- orthorhombic ordered NiIn0.5Al1.5 in Fmm2, No. 42: MACE-MPA-0 (machine-learned potential) unit cell volume 362.1 Å³, number of atoms in the cell 24
- beta-mercury(II) iodate: HSE06+D3 cell volume V 285.5 Å³, number of atoms in the cell 18
- trigonal Ca2CoGa6 in P-3m1, No. 164: r2SCAN unit-cell volume (Z = 1) 164.2 Å³, volume per atom 18.24 Å³
- tetragonal ordered Ba0.5Sr0.5O in P4/mmm, No. 123: optB88-vdW volume of the unit cell 78.69 Å³, number of atoms in the cell 4, volume per atom 19.67 Å³